PBEsol run on C15 SmRh2 finished: unit-cell volume = 421.7 Å³, number of atoms in the cell = 24
HSE06 run on monoclinic Tl2SnMg2Te4 (C2/m) finished: unit-cell volume = 612.1 Å³, number of formula units Z = 2
PET-OMat-S (machine-learned potential) run on body-centered cubic Ti finished: unit-cell volume (2 atoms) = 34.48 Å³
PBEsol run on Pb2TiNbO6 (P4/mmm) finished: unit-cell volume = 126.4 Å³, number of atoms in the cell = 10, volume per atom = 12.64 Å³
HSE06 run on MgPt5 (Cmmm) finished: unit-cell volume (Z = 2) = 180.7 Å³
OFR2 run on rhombohedral PtAl (R-3m) finished: unit-cell volume (hexagonal axes) = 87.98 Å³, number of atoms in the cell = 6, volume per atom = 14.66 Å³
PBEsol run on trigonal Ba2ZnAu (P3m1) finished: unit-cell volume (Z = 1) = 154.7 Å³
BEEF-vdW run on Pb3MgS4 (R-3m) finished: unit-cell volume (hexagonal axes) = 604.9 Å³, number of formula units Z = 3
PBEsol run on monoclinic BiNbO4 (P2/c) finished: unit-cell volume = 156.5 Å³, number of atoms in the cell = 12
SevenNet-0 (machine-learned potential) run on TaMnRuAl (F-43m) finished: unit-cell volume (Z = 4) = 227.3 Å³, volume per atom = 14.21 Å³
HSE06 run on tetragonal ZrVRu2 (P4/mmm) finished: unit-cell volume (4 atoms) = 61.81 Å³
r²SCAN run on triclinic AlPS2Se2 (P1) finished: unit-cell volume = 149.1 Å³, number of formula units Z = 1
PET-OMat-S (machine-learned potential) run on rhombohedral La4HfZr2O12 (R-3) finished: unit-cell volume (hexagonal axes, 57 atoms) = 795.5 Å³
PBEsol run on Ti12SnPb3 (Imm2) finished: unit-cell volume (Z = 2) = 568.6 Å³
PBEsol run on rhombohedral Ga4B3N7 (R3) finished: unit-cell volume (hexagonal axes) = 365.7 Å³, number of formula units Z = 3, volume per atom = 8.708 Å³
MACE-MPA-0 (machine-learned potential) run on trigonal Hf2ZrNbN4 (P3m1) finished: unit-cell volume (Z = 1) = 92.14 Å³